## Sr<sub>3</sub>AuPO<sub>2</sub> (space group P3m1)
r2SCAN meta-GGA results
net magnetic moment: 0.00 μB per formula unit

## K<sub>3</sub>SnCl<sub>5</sub> (space group P2<sub>1</sub>/c)
r2SCAN meta-GGA results
total magnetic moment per formula unit: 0.00 μB

## benitoite-type TlGe<sub>3</sub>TaO<sub>9</sub>
r2SCAN meta-GGA results
magnetic moment per formula unit: 0.00 μB

## Lu<sub>2</sub>Ni<sub>2</sub>Sn (space group P4/mbm)
r2SCAN meta-GGA results
total magnetic moment: 0.00 μB/formula unit